At the r²SCAN level, Sr3Au (#63) shows a net spin moment of 0.0 Bohr magnetons per atom.
According to rVV10, ordered WS0.75Se1.25 (#156) (biaxially strained by +2.4% in the (0001) plane) has a lowest zone-center optical phonon frequency (negative if imaginary) of 14.50 cm⁻¹.